First-principles data

Within HSE06, orthorhombic BiFe2SbO6 (Cmc21) is found to have a mean AM spin splitting at the HSE06 level of 0.062 eV.

monoclinic calcium lanthanum telluride CaLa2Te4 (P2/m) was studied in r2SCAN+rVV10, where its elastic constant C44 equals 24.9 GPa, its elastic constant C55 equals 26.1 GPa, its elastic constant C66 equals 18.0 GPa, its elastic constant C15 equals -12.1 GPa, its elastic constant C25 equals 6.3 GPa and its elastic constant C35 equals -5.6 GPa.

LaCuOS (P4/nmm) was studied in r²SCAN, where its electric field gradient V_zz at S equals -1.29 ×10²¹ V/m², its EFG asymmetry (S) equals 0.00, its unsigned quadrupole coupling constant (QCC) of S equals 2.17 MHz and its highest ν_NQR(S) equals 1.09 MHz.

Within r2SCAN+D3(BJ), orthorhombic GeN (Pnnm) is found to have a lowest optical-branch frequency at the BZ center (negative for an imaginary mode) of 67.10 1/cm, an average ε_∞ of 5.984 and an orientationally averaged refractive index in the long-wavelength limit of 2.446.

monoclinic lithium tin fluoride LiSnF5 (C2/c) was studied in r²SCAN, where its bulk modulus divided by modulus of rigidity equals 1.81, its longitudinal sound velocity v_L equals 3.07 km s⁻¹, its shear sound velocity equals 1.73 km s⁻¹, its average speed of sound equals 1.93 km s⁻¹, its Debye characteristic temperature equals 237 K and its minimum lattice thermal conductivity κ_min equals 0.62 W m⁻¹ K⁻¹.

Within HSE06, H at an interstitial site (H_i) in monoclinic lithium zinc tin selenide Li2ZnSnSe4 (Pc) is found to have an E(−1/+1) - E_VBM of 1.77 eV and an E_CBM - E(−1/+1) of 0.80 eV.

hexagonal Zr2TiAl3 intermetallic (P63/mmc) was studied in r²SCAN, where its resistivity × MFP, worst axis equals 27.5 ×10⁻¹⁶ Ω m² and its degree of spin polarization of the current equals 30 %.

A Ca vacancy (VCa) in orthorhombic calcium aluminum oxide Ca2Al2O5 (Fmmm) (in the growth that favours it most) was studied in r2SCAN with HSE06 band edges (remark: further charges may be stable), where its formation energy in the +2 charge state with the Fermi level at the valence band maximum equals 4.88 eV, its formation energy in the -1 charge state with the Fermi level at the valence band maximum equals 4.47 eV and its formation energy in the -2 charge state with the Fermi level at the valence band maximum equals 5.87 eV.

Within r²SCAN, tetragonal FeCoRh2 intermetallic (I-4m2) is found to have a magnetic moment at the Fe site of 3.26 μ_B and a magnetic moment at the Co site of 2.20 μ_B.

HfH2(112) covered by V3Sb(100) was studied in r2SCAN+rVV10, where its ideal work of separation equals 3.57 J m-2, its d_min (film–substrate) equals 1.82 Å and its contact potential difference equals 0.11 eV.

A nanosheet of trigonal tantalum iron telluride TaFeTe2 (P3m1) (2 layers) was studied in r2SCAN+rVV10, where its cleavage energy equals 0.36 J m-2.

Within r2SCAN+rVV10, monoclinic calcium mercury bromide CaHg2Br6 (C2/c) is found to have an average Bader charge of Ca of 1.56 e, an average Bader charge of Hg of 0.71 e and an average Bader charge of Br of -0.50 e.

SrGa3Al (I4mm) was studied in OFR2, where its ΔH_f equals -0.41 eV/atom.

Within r²SCAN, monoclinic Ti2Pd2Pt5 intermetallic (C2/m) is found to have an electric field gradient V_zz at Ti of 1.69 ×10²¹ V/m², an EFG asymmetry (Ti) of 0.43, an unsigned quadrupole coupling constant (QCC) of Ti of 10.1 MHz, a highest ν_NQR(Ti) of 2.12 MHz, an electric field gradient V_zz at Pd of -3.63 ×10²¹ V/m² and an EFG asymmetry (Pd) of 0.73.

Within r²SCAN, TiRhSn (P-62m) is found to have an ε_2^inter(0.5 eV) of 24, an ε_2^inter(0.75 eV) of 31, an ε_2^inter(1 eV) of 26, an ε_2^inter(1.25 eV) of 25, an ε_2^inter(1.5 eV) of 29 and an ε_2^inter(2 eV) of 29.

monoclinic AcAl(PO4)2 (C2/m) was studied in r²SCAN, where its E_above_hull equals 13 meV/atom, its cohesive energy E_c equals 6.13 eV/atom, its density equals 4.94 g/cm^3 and its formation energy with SOC equals -3.082 eV/atom.

Within r²SCAN, orthorhombic ScHfNi10 intermetallic (Pmmm) is found to have a D(E_F) of 0.71 per eV per atom.

Within HSE06, trigonal LaCoPoO6 (P312) is found to have a calculated width of the largest electronic gap close to E_F of 2.804 eV and a calculated electronic gap between occupied and empty levels of 2.804 eV.

Within r2SCAN+rVV10, Ag3NbTe2S2 (Cmm2) is found to have a conduction-band effective mass along a of 0.73 m0, an electron effective mass along b of 1.5 m0 and an electron effective mass along c of 1.9 m0.

Within r²SCAN, monoclinic copper gallium sulfide CuGa5S8 (C2) is found to have an α_e of 0.548, an electron polaron binding energy of 20 meV, a polaronic electron mass of 0.28 m0 and an effective LO phonon energy ħω_LO of 37 meV.

monoclinic calcium gallium germanide Ca2Ga2Ge (C2/m) was studied in r²SCAN, where its real part of the dielectric function at 633 nm equals 6.9 and its imaginary part of the dielectric function at 633 nm equals 23.

RhIrAl2 (P4/mmm) was studied in r²SCAN, where its ε_2^inter(3 eV) equals 12 and its ε_2^inter(5 eV) equals 6.2.

Within r2SCAN+rVV10, SnP2O6F2 (P-3) is found to have an elastic constant C15 of -1.5 GPa.

Within r²SCAN, La6CoRuSn2 (I4/mmm) is found to have a minimum lanthanum–cobalt bond distance d_min of 2.59 Å, a minimum lanthanum–ruthenium bond distance d_min of 2.71 Å and a minimum lanthanum–tin bond distance d_min of 3.78 Å.